With r²SCAN+rVV10, we obtain for Pbca HfO2(010) on Fm-3m TaC(100) (remark: an idealized interface; this method failed its lab check) an inverse interface capacitance with frozen ions of -0.3 m²/F and an added equivalent oxide thickness with frozen ions of -0.1 Å.
With r²SCAN+rVV10, we obtain for HfO2(210) (Pca21) grown on cubic Al(111) (remark: an idealized interface; this method failed its lab check) an inverse interface capacitance with frozen ions of 1.0 m²/F and an added equivalent oxide thickness with frozen ions of 0.4 Å.
With r²SCAN+rVV10, we obtain for P42/nmc HfO2(101) on monolayer HfS2 (remark: an idealized interface; this method failed its lab check) an inverse interface capacitance with frozen ions of 6.2 m²/F and an added equivalent oxide thickness with frozen ions of 2.1 Å.
With r²SCAN+rVV10, we obtain for tetragonal LaOF(001) grown on tetragonal TiAl(110) (remark: an idealized interface; this method failed its lab check) an inverse interface capacitance with frozen ions of -0.7 m²/F and an added equivalent oxide thickness with frozen ions of -0.3 Å.